## C2H3O7PU [P21/c]
r2SCAN+rVV10 results
energy above the convex hull: 128 meV atom⁻¹
cohesive energy per atom: 5.51 eV atom⁻¹
density: 4.20 g/cc
heat of formation with spin-orbit effects included: -1.801 eV atom⁻¹

## SnCoBiO5 [C2/c]
r2SCAN+U results
remark: has imaginary modes; without LO-TO splitting
ω_max(Γ): 751 cm-1

## IrSiTe [P21/c], at 300 K
DFT (r2SCAN) results
median mean free path Λ of thermal energy carriers: 160 nm
κ-weighted median phonon speed: 2.6 km s⁻¹
median τ of heat-carrying phonons: 60 ps

## Pb2CGe [R3m]
DFT-PBEsol results
volume per atom: 24.6 Å³/atom

## InFeRh2 [Fm-3m]
DFT (r2SCAN) results
Rh–Fe nearest-neighbor distance: 2.69 angstrom
Rh–In nearest-neighbor distance: 2.69 angstrom

## La6In2Al [P-62m]
DFT (r2SCAN) results
local magnetic moment on In: -0.12 μ_B
local magnetic moment on Al: -0.09 μ_B

## IrSn3S8 [C2/m], at 300 K
r2SCAN+rVV10 results
remark: metallic, and in good metals electrons carry most of the heat; the lattice part leaves out scattering by electrons, so may be too high
lattice thermal conductivity κL of an individual 100 nm crystallite along the a axis: 7.2 W m-1 K-1
phonon thermal conductivity in the b direction inside one 100 nm grain: 7.2 W m-1 K-1
lattice thermal conductivity along the c axis within a single 100 nm grain: 4.4 W m-1 K-1

## HfPdAs [P-62m]
DFT (r2SCAN) results
number of 5d electrons per hafnium atom in filled states: 3.1
DOS-weighted average of E − EF over occupied Hf 5d states: -3.22 eV
number of 4d electrons per palladium atom in filled states: 9.1
DOS-weighted average of E − EF over occupied Pd 4d states: -4.22 eV
number of 4s electrons per arsenic atom in filled states: 1.5
DOS-weighted average of E − EF over occupied As 4s states: -12.86 eV

## AlGaCoFe [Pmmm]
DFT (r2SCAN) results
mean Bader charge on iron atoms: -0.88 e
mean Bader charge on cobalt atoms: -0.98 e
mean Bader charge on gallium atoms: 0.03 e
mean Bader charge on aluminum atoms: 1.84 e

## TaNi9Sb2 [P4/mmm]
DFT (r2SCAN) results
partial DOS of Ta 5d states at EF per eV and Ta atom: 0.26
partial DOS of Ni 3d states at EF per eV and Ni atom: 0.45
partial DOS of Sb 5s states at EF per eV and Sb atom: 0.012
partial DOS of Sb 5p states at EF per eV and Sb atom: 0.39

## tetragonal CuInTe2 (110)/cubic AlSb (110)
hybrid DFT (HSE06) results
valence band offset Ev(CuInTe2) − Ev(AlSb): 0.01 eV

## niobium(V) oxide (Nb2O5) [P1], V_O, site 1a at 0.86 0.31 0.41
hybrid DFT (HSE06) results
remark: further charges may be stable
(+2/+1) charge transition level above the VBM: 2.51 eV
(+2/+1) charge transition level below the CBM: 0.54 eV